FrTl2NbSeS3 (Cm); PBEsol; unit cell volume (Z = 2) 506.2 Å³; volume per atom 31.63 Å³
BiBr (P6₃/mmc); r²SCAN+rVV10; unit cell volume (Z = 4) 422.6 Å³
ZrZnBa₂S₅ (Cmc2₁); r²SCAN+rVV10; volume of the conventional unit cell (Z = 4) 890.3 Å³
LaBaO₆I (P312); SCAN+rVV10; cell volume V 157.6 Å³; number of atoms in the cell 9